In$_{0.625}$Ga$_{0.375}$As/InAs$_{0.9375}$Sb$_{0.0625}$ interface (substrate: InAs(001))
functional: HSE06 + SOC
conduction-band offset (InAs$_{0.9375}$Sb$_{0.0625}$ minus In$_{0.625}$Ga$_{0.375}$As): -0.031 eV
valence-band offset (In$_{0.625}$Ga$_{0.375}$As minus InAs$_{0.9375}$Sb$_{0.0625}$): 0.046 eV
calculated energy gap of In$_{0.625}$Ga$_{0.375}$As: 0.197 eV
calculated energy gap of InAs$_{0.9375}$Sb$_{0.0625}$: 0.212 eV

BiGaO$_{3}$/Ca$_{0.5}$Pb$_{0.5}$Hf$_{0.75}$Ti$_{0.25}$O$_{3}$ interface (substrate: KTaO$_{3}$(001))
functional: a dielectric-dependent hybrid + SOC
remark: this method failed a lab check: barrier for electrons
conduction-band offset (Ca$_{0.5}$Pb$_{0.5}$Hf$_{0.75}$Ti$_{0.25}$O$_{3}$ minus BiGaO$_{3}$): 0.597 eV